## Fe7Ni [Im-3m]
CHGNet 0.3.0 (machine-learned potential) results
volume of the unit cell: 185.0 Å³
number of formula units Z: 2

## K7CuF9 [C2/m, #12]
DFT (r2SCAN) results
volume of the unit cell: 612.7 Å³
number of atoms in the cell: 34
volume per atom: 18.02 Å³

## wurtzite-stannite Li2CdGeS4
LAK results
volume of the unit cell (Z = 2): 348.8 Å³

## Y3Si [Pnma, #62]
DFT (r2SCAN) results
volume of the unit cell: 448.7 Å³
number of formula units Z: 4
volume per atom: 28.04 Å³

## hcp Zn [P6_3/mmc, #194]
vdW-DF-C09 results
volume of the unit cell: 26.64 Å³
number of atoms in the cell: 2

## Cu2HgGeTeSe3 [Cm, #8]
r2SCAN+rVV10 results
volume of the unit cell: 386.2 Å³
number of formula units Z: 2
volume per atom: 24.14 Å³

## Sc2AsN [P4/mmm, #123]
r2SCAN-L results
volume of the unit cell: 64.75 Å³
number of formula units Z: 1
volume per atom: 16.19 Å³

## PdCuO2 [R-3m]
DFT-PBEsol results
volume of the unit cell (hexagonal axes): 132.3 Å³
number of formula units Z: 3

## In5NP3As [Imm2, #44]
DFT (LDA) results
volume of the unit cell (20 atoms): 462.6 Å³

## Pb3W2Tc2O13 [P1]
DFT (r2SCAN) results
volume of the unit cell: 285.6 Å³
number of formula units Z: 1

## SnS2 [I-42d]
PBEsol+D3(BJ) results
volume of the unit cell: 296.5 Å³
number of atoms in the cell: 12

## BaCu2O2 [I4_1/amd, #141]
rigid-ion Morse (force field) results
remark: doubtful: it relaxed to a cell whose proportions differ from the given one's by over 8%
volume of the unit cell (20 atoms): 320.9 Å³
volume per atom: 16.05 Å³